Task: estimate the r2SCAN result for EuRuGa in P4/nmm, #129.
Answer: net moment m per formula unit 6.92 μ_B

Q: What does LDA give for CdHgV4O8 in F-43m, #216 (remark: not the ground state)?
A: The net moment m per formula unit is 7.40 μ_B.

Q: What does r2SCAN+rVV10 give for CsRh2P2 in I4/mmm, #139?
A: The net moment m per formula unit is 0.00 μ_B.

Task: estimate the r2SCAN result for Zr3Ta2Ga3C in P63/mcm.
Answer: net moment m per formula unit 0.00 μ_B

Task: estimate the mBEEF result for VIrCoNi in Pmmm, #47 (remark: doubtful).
Answer: net moment m per formula unit 0.83 μ_B

Q: What does r2SCAN give for V3C2 in R-3m, #166?
A: The net moment m per formula unit is 0.00 μ_B.

Q: What does rev-vdW-DF2 give for K5Ag2Se2Cl3 in R-3m?
A: The net moment m per formula unit is 0.00 μ_B.

Task: estimate the PBE result for TiS2 (titanium disulphide) in Pbcn, #60.
Answer: net moment m per formula unit 0.00 μ_B

Task: estimate the HSE06 result for LuGaN2 in Pna2_1, #33.
Answer: net moment m per formula unit 0.00 μ_B

Q: What does PBEsol give for Mn2RuPtSb2 in Pmn2_1, #31 (remark: another spin order may be lower)?
A: The net moment m per formula unit is 6.61 μ_B.

Task: estimate the SCAN result for KBaFe4As4 in C2/m, #12 (remark: another spin order may be lower).
Answer: net moment m per formula unit 8.09 μ_B

Task: estimate the r2SCAN+D3(BJ)-ATM result for Ir3WO8 in Immm, #71.
Answer: net moment m per formula unit 1.15 μ_B

Q: What does r2SCAN+rVV10 give for Ba4Zr3O10 in I4/mmm?
A: The net moment m per formula unit is 0.00 μ_B.

Q: What does SOGGA give for Rh3Co4Ni in Pm, #6 (remark: another spin order may be lower)?
A: The net moment m per formula unit is 8.76 μ_B.

Q: What does r2SCAN give for Na2HgGeS4 in I-42m?
A: The net moment m per formula unit is 0.00 μ_B.

Task: estimate the PBE result for Ba2PtAu2 in P-3m1, #164.
Answer: net moment m per formula unit 0.00 μ_B

Q: What does r2SCAN give for VRhGa2 in R-3m, #166?
A: The net moment m per formula unit is 0.00 μ_B.

Q: What does HISS give for Fe6BSiGe in P-6, #174 (remark: another spin order may be lower)?
A: The net moment m per formula unit is 15.08 μ_B.

Q: What does r2SCAN give for Eu2Rh3Ir in P6_3/mmc, #194?
A: The net moment m per formula unit is 13.09 μ_B.

Q: What does r2SCAN give for La2OsRhGe2 in P-4m2, #115?
A: The net moment m per formula unit is 0.00 μ_B.

Q: What does r2SCAN give for Hf3Zn4Ga4 in Immm, #71?
A: The net moment m per formula unit is 0.00 μ_B.

Q: What does SCAN give for Hf2TaMn3 in R-3m, #166 (remark: another spin order may be lower)?
A: The net moment m per formula unit is 4.20 μ_B.

Task: estimate the r2SCAN result for LiY2Si2 in P4/mbm, #127.
Answer: net moment m per formula unit 0.74 μ_B

Task: estimate the WC result for SnVS4 in P-6m2.
Answer: net moment m per formula unit 0.48 μ_B

Q: What does r2SCAN+rVV10 give for Bi6MnSe10 in R-3m, #166?
A: The net moment m per formula unit is 5.00 μ_B.

Q: What does r2SCAN give for Ce6MnSi2S14 in P3, #143?
A: The net moment m per formula unit is 11.00 μ_B.

Task: estimate the r2SCAN result for LuGaHfO5 in Pnma.
Answer: net moment m per formula unit 0.00 μ_B

Q: What does r2SCAN+U+rVV10 give for Ti3GeO8 in Cmmm, #65?
A: The net moment m per formula unit is 0.00 μ_B.

Task: estimate the r2SCAN+rVV10 result for TiCl2F2 in C2/m.
Answer: net moment m per formula unit 0.00 μ_B

Q: What does r2SCAN give for Li3MgHf12N16 in C2/m, #12?
A: The net moment m per formula unit is 0.00 μ_B.

Q: What does r2SCAN+SOC give for CdCoO2 in P4/mmm, #123 (remark: another spin order may be lower)?
A: The net moment m per formula unit is 3.00 μ_B.

Q: What does HSE06+D3 give for chalcopyrite lithium aluminum ditelluride?
A: The net moment m per formula unit is 0.00 μ_B.